DFT results

With r²SCAN, we obtain for Ge$_3$Mg$_2$Y$_2$ (C2/m) a unit cell volume (Z = 4) of 643.7 Å³.
With HSE06+D3, we obtain for zirconium nitride fluoride (Pmmn) a unit cell volume of 74.28 Å³, a number of atoms in the cell of 6 and a volume per atom of 12.38 Å³.
With r²SCAN, we obtain for SeZr$_2$ (Cmcm) a unit cell volume (Z = 4) of 263.3 Å³.
With PBEsol, we obtain for Al$_4$GaTl$_3$ (R$\bar{3}$m) a unit cell volume (hexagonal axes, Z = 3) of 517.7 Å³.
With vdW-DF2, we obtain for Co$_2$Ge$_2$ScZn (P$\bar{3}$m1) a unit cell volume of 94.49 Å³, a number of atoms in the cell of 6 and a volume per atom of 15.75 Å³.
Calculations on rock-salt rubidium fluoride with SevenNet-0 (machine-learned potential) yield a unit cell volume (Z = 4) of 187.8 Å³.
With r²SCAN+SOC, we obtain for F$_6$RbRhSr (P312) a unit cell volume of 155.4 Å³ and a number of atoms in the cell of 9.
Calculations on Bi$_2$CoNiZr$_2$ (P$\bar{4}$m2) with HSE06 yield a unit cell volume of 117.8 Å³ and a number of formula units Z of 1.
With r²SCAN, we obtain for MgO$_6$Sc$_2$Si (R3) a unit cell volume (hexagonal axes, 30 atoms) of 298.9 Å³.
Calculations on Sc4AlAs (I422) with r²SCAN yield a unit cell volume (12 atoms) of 253.8 Å³.
With r²SCAN+rVV10, we obtain for indium(II) telluride (P4/m) a unit cell volume of 582.1 Å³ and a number of atoms in the cell of 16.
With r²SCAN, we obtain for Mg3AlN3 (P4/mmm) a unit cell volume (7 atoms) of 82.86 Å³.
Calculations on Y2ZrN3 (I4/mmm) with r²SCAN yield a unit cell volume of 163.8 Å³ and a number of formula units Z of 2.
With r²SCAN, we obtain for AuPSi (R3m) a unit cell volume (hexagonal axes) of 182.8 Å³ and a number of formula units Z of 3.
With r²SCAN, we obtain for Lu3Mg2Sb3O14 (R-3m) a unit cell volume (hexagonal axes, 66 atoms) of 781.4 Å³.
With PBEsol, we obtain for BiK$_2$O$_6$Ta (P4/mmm) a unit cell volume of 136.0 Å³ and a number of formula units Z of 1.
Calculations on AsC$_2$Lu$_4$Sb (P$\bar{6}$m2) with PET-OMat-S (machine-learned potential) yield a unit cell volume of 157.5 Å³ and a number of atoms in the cell of 8.
Calculations on Ag$_2$F$_7$Hg$_2$K (Imm2) with r²SCAN yield a unit cell volume (Z = 2) of 406.3 Å³.
Calculations on Hf$_3$Sn (Cmcm) with BEEF-vdW yield a unit cell volume (Z = 4) of 348.6 Å³ and a volume per atom of 21.79 Å³.
With rVV10, we obtain for U2CoPtSn (Pmc21) (remark: doubtful) a unit cell volume (Z = 2) of 210.0 Å³ and a volume per atom of 21.00 Å³.
Calculations on GaSiTa$_4$ (I422) with r²SCAN yield a unit cell volume (12 atoms) of 196.7 Å³.
Calculations on AlAsCdSe (R3m) with r²SCAN+rVV10 yield a unit cell volume (hexagonal axes, 12 atoms) of 301.3 Å³.
Calculations on MgTe (P42/mnm) with r²SCAN+rVV10 yield a unit cell volume (8 atoms) of 278.1 Å³.
With PBEsol, we obtain for Al$_8$MoNiTa$_2$ (P3m1) a unit cell volume of 178.2 Å³ and a number of formula units Z of 1.
Calculations on ZrNb2N3 (C2/m) with r²SCAN yield a unit cell volume of 270.6 Å³ and a number of formula units Z of 4.
With PBEsol, we obtain for CuPdAs (P4/nmm) a unit cell volume (6 atoms) of 87.43 Å³ and a volume per atom of 14.57 Å³.
Calculations on Ag$_2$BiKNa$_3$Sb (Pm) with SevenNet-l3i5 (machine-learned potential) yield a unit cell volume (8 atoms) of 238.4 Å³.
Calculations on Pt$_3$S$_2$Se$_2$Te$_2$ (P1) with PBEsol yield a unit cell volume (Z = 1) of 182.6 Å³.
Calculations on C$_4$Hf$_5$O (R$\bar{3}$m) with r²SCAN yield a unit cell volume (hexagonal axes, 30 atoms) of 372.4 Å³.
Calculations on Ca$_2$CuNi (Amm2) with PBEsol yield a unit cell volume of 174.0 Å³ and a number of atoms in the cell of 8.
Calculations on Al5BP6 (P3m1) with LAK yield a unit cell volume (Z = 1) of 232.5 Å³.
With r²SCAN, we obtain for Cu$_2$Fe$_5$S$_8$ (P$\bar{4}$2m) a unit cell volume (Z = 1) of 285.8 Å³ and a volume per atom of 19.05 Å³.